First-principles data

* PtMnSb (space group No. 119): DFT (LDA) (remark: not the ground state) net magnetic moment per f.u. 0.00 Bohr magnetons
* ScCuAl (space group No. 63): DFT-r2SCAN net magnetic moment 0.00 μB per formula unit
* L10 PtMn: PBEsol+SOC net moment 0.00 μB/formula unit
* Li2HfO3 (space group No. 15): DFT-HSE06 total magnetic moment per formula unit 0.00 μB
* HfMnSi2 (space group No. 31): DFT (LDA) (remark: another spin order may be lower) magnetic moment 0.93 μB per formula unit
* Cu3InO3 (space group No. 13): DFT-r2SCAN net magnetic moment 0.00 μB/formula unit
* Ni3In (space group No. 221): RPBE magnetic moment 0.74 μB/formula unit
* TaCu3 (space group P4/mmm): DFT-r2SCAN magnetic moment per formula unit 0.00 μB
* NiCr2O6 (space group No. 136): DFT-r2SCAN magnetic moment 4.00 μB/formula unit
* Sc2ZnGa (space group P4/mmm): DFT-r2SCAN magnetic moment per formula unit 0.00 μB
* Ho4Ni10In21 (space group No. 12): DFT-r2SCAN (remark: 4f moments left out) total magnetic moment 0.00 μB per formula unit
* GdMg8Cu (space group No. 12): DFT-r2SCAN (remark: the magnetic order is undecided) magnetic moment per formula unit 7.8 μB
* ZnIn2SnAs4 (space group No. 121): DFT-HSE06 net magnetic moment 0.00 μB/formula unit
* Pt2In3Al (space group Ibam): DFT-r2SCAN total magnetic moment per formula unit 0.00 μB
* Fe2CuAuP2 (space group Cm): r2SCAN+rVV10 (remark: the magnetic order is undecided) total spin moment 1.12 μB per formula unit
* Sr2NI (space group No. 166): r2SCAN+rVV10 magnetic moment 0.00 μB/formula unit